DFT results

Ba$_{2}$Cu$_{2}$Si in #166 / r2SCAN+rVV10 / mean Ba Bader volume 41.2 Å^3 / mean Cu Bader volume 16.5 Å^3 / mean Si Bader volume 21.4 Å^3
LaAuSi in #71 / DFT (r2SCAN) / mean La Bader volume 22.0 Å^3 / mean Au Bader volume 26.6 Å^3 / mean Si Bader volume 21.4 Å^3
BaSrAuAl in R3m / r2SCAN+rVV10 / mean Ba Bader volume 43.7 Å^3 / mean Sr Bader volume 40.5 Å^3 / mean Au Bader volume 43.0 Å^3 / mean Al Bader volume 22.5 Å^3
AgMnCl$_{4}$ in #15 / r2SCAN+U+rVV10 / mean Ag Bader volume 19.3 Å^3 / mean Mn Bader volume 9.9 Å^3 / mean Cl Bader volume 26.9 Å^3
RhIr$_{2}$Cu in #12 / DFT (r2SCAN) / mean Rh Bader volume 13.7 Å^3 / mean Ir Bader volume 15.2 Å^3 / mean Cu Bader volume 10.1 Å^3
ordered Hg$_{0.5}$Cd$_{0.5}$Cl$_{2}$ in #12 / r2SCAN+rVV10 / mean Hg Bader volume 19.6 Å^3 / mean Cd Bader volume 15.8 Å^3 / mean Cl Bader volume 28.6 Å^3
CaAg$_{3}$ in #194 / DFT (r2SCAN) / mean Ca Bader volume 13.5 Å^3 / mean Ag Bader volume 23.2 Å^3
Bi$_{2}$Sn$_{2}$Te$_{5}$ in #164 / r2SCAN+rVV10 / mean Bi Bader volume 27.7 Å^3 / mean Sn Bader volume 25.5 Å^3 / mean Te Bader volume 39.1 Å^3
KTlSr$_{2}$Cl$_{6}$ in #146 / r2SCAN+rVV10 / mean K Bader volume 21.9 Å^3 / mean Tl Bader volume 34.5 Å^3 / mean Sr Bader volume 18.8 Å^3 / mean Cl Bader volume 37.4 Å^3
C14H8S4 in P2/c / r2SCAN+rVV10 / mean C Bader volume 10.7 Å^3 / mean H Bader volume 6.8 Å^3 / mean S Bader volume 25.9 Å^3
SrLaGa$_{3}$ in #63 / DFT (r2SCAN) / mean Sr Bader volume 22.9 Å^3 / mean La Bader volume 24.7 Å^3 / mean Ga Bader volume 28.6 Å^3
LiMn$_{5}$I$_{12}$ in #12 / r2SCAN+U+rVV10 / mean Li Bader volume 4.0 Å^3 / mean Mn Bader volume 13.3 Å^3 / mean I Bader volume 44.2 Å^3